Computed values

Li2RhAl (space group F-43m)
functional: r2SCAN
conventional cell volume (Z = 4): 211.5 Å³
volume per atom: 13.22 Å³

In3AsSb2 (space group Imm2)
functional: PBE+rVV10L
cell volume V (Z = 2): 401.9 Å³

NiAs-type TiS
functional: LDA
volume of the conventional unit cell (Z = 2): 55.82 Å³
volume per atom: 13.96 Å³

BeH2B2O5 (space group C2)
functional: r2SCAN0
unit cell volume: 210.0 Å³
number of formula units Z: 2
volume per atom: 10.50 Å³

Hf2ZrRu3Ge2Si (space group Amm2)
functional: HSE06
volume of the conventional unit cell: 286.1 Å³
number of formula units Z: 2

ScInN2 (space group P-4m2)
functional: r2SCAN
volume of the unit cell: 59.96 Å³
number of atoms in the cell: 4
volume per atom: 14.99 Å³

TiSbTe2 (space group P-3m1)
functional: r2SCAN+D4
unit cell volume (8 atoms): 233.8 Å³
volume per atom: 29.23 Å³

orthorhombic RuB2
functional: CHGNet 0.3.0 (machine-learned potential)
conventional cell volume: 54.73 Å³
number of atoms in the cell: 6